DFT results

According to DFT (r2SCAN), CaCdSnF₆ [#149] has a mean electron mass of 0.78 electron masses. At the r2SCAN+rVV10 level, a TiAl₃(112)/ferroelectric orthorhombic HfO₂(210) junction shows a shortest distance across of 1.93 Å and an interface dipole of 0.490 eV. According to hybrid DFT (HSE06), Ga-site Co (Co_Ga) in SrGa₂Ge₂O₈ [#14] (4e site (0.43, 0.08, 0.73)) has a transition level above valence band (+1/0) of 0.95 eV, a transition level below conduction band (+1/0) of 4.19 eV, a transition level above valence band (0/-1) of 3.11 eV and a transition level below conduction band (0/-1) of 2.04 eV. According to DFT (r2SCAN), SrCa₂As₂ [#164] (biaxial ε_∥ = -2.4%, (0001) plane) has a lowest optical phonon at the zone centre (negative if imaginary) of 98.25 cm⁻¹, a mean electronic relative permittivity of 6.379, a long-wavelength refractive index (mean over directions) of 2.526 and a birefringence (extraordinary less ordinary index) of 0.069.